| compound | symmetry | method | result |
|---|---|---|---|
| Fe-Ru-Co-Ga compound Fe2RuCo3Ga6 | C2/m | DFT-PBEsol | cell volume V (Z = 2) 284.4 Å³; volume per atom 11.85 Å³ |
| silver indium molybdenum sulfide AgIn2MoS2 | P-6m2 | r²SCAN+rVV10 | cell volume (Z = 1) 124.6 Å³ |
| Mn2FeAs3 | Pm | DFT-PBE | volume of the unit cell (Z = 4) 336.7 Å³; volume per atom 14.03 Å³ |
| V-Al compound V2Al3 | P-1 | PET-OMat-S (machine-learned potential) | cell volume V 72.99 Å³; number of formula units Z 1 |
| ZrGe | Pnma | DFT (LDA) | unit cell volume (8 atoms) 143.0 Å³ |
| CoRu | Cmcm | MACE-MPA-0 (machine-learned potential) | conventional cell volume 98.87 Å³; number of atoms in the cell 8 |
| HfTaSiGe | Pm | DFT-PBEsol | cell volume (Z = 2) 130.6 Å³; volume per atom 16.33 Å³ |
| Y-Cr-Sn compound Y2CrSn8 | P4/mmm | DFT-PBE | unit cell volume (Z = 1) 279.7 Å³ |
| yttrium gallium aluminum nitride YGa6AlN8 | P-42m | DFT-r2SCAN | cell volume V (Z = 1) 191.7 Å³; volume per atom 11.98 Å³ |
| thallium cobalt manganese chloride Tl2CoMnCl6 | P4/mmm | r²SCAN+U+rVV10 | conventional cell volume (Z = 1) 238.7 Å³ |
| NaNi2AlO6 | Cc | r²SCAN+U+rVV10 | volume of the unit cell 446.0 Å³; number of atoms in the cell 40; volume per atom 11.15 Å³ |
| Ca2ScAlO5 | Pnma | DFT-r2SCAN | unit cell volume (Z = 4) 456.5 Å³; volume per atom 12.68 Å³ |
| Co3ZnH | Pm-3m | DFT-r2SCAN | unit-cell volume (5 atoms) 46.85 Å³ |
| zinc lead fluoride ZnPbF6 | R-3 | DFT-HSE06 | cell volume (hexagonal axes, Z = 3) 362.8 Å³ |
| rubidium lanthanum titanium oxide Rb2La2Ti3O10 | P2_1/c | DFT-r2SCAN | unit-cell volume 464.8 Å³; number of formula units Z 2 |
| strontium metaniobate | C2/m | DFT-PBEsol | unit cell volume 261.7 Å³; number of atoms in the cell 18 |
| Na2LiN3C3O3 | Cm | DFT-PBE | conventional cell volume (Z = 2) 334.2 Å³ |
| CsNaCO3 | C222_1 | DFT-r2SCAN | volume of the conventional unit cell (Z = 4) 414.7 Å³ |
| zinc zirconium tin oxide ZnZrSn5O13 | C2/m | DFT-HSE06 | unit cell volume (Z = 4) 1005 Å³ |
| Cu2AlBSe4 | I-4 | r²SCAN+rVV10 | unit-cell volume (16 atoms) 303.8 Å³ |
| Hf-Zr-Mn-Sn compound Hf2Zr4MnSn2 | Amm2 | DFT-PBEsol | cell volume V 370.2 Å³; number of atoms in the cell 18 |
| copper aluminum antimonide CuAl6Sb2 | P-62m | PET-OMat-S (machine-learned potential) | unit-cell volume 177.1 Å³; number of atoms in the cell 9; volume per atom 19.67 Å³ |
| cadmium zinc sulfide Cd3ZnS4 | P-43m | r²SCAN+rVV10 | unit-cell volume 187.6 Å³; number of formula units Z 1 |
| BeSiAs2 | R3m | revTPSS | volume of the conventional unit cell (hexagonal axes) 227.6 Å³; number of atoms in the cell 12 |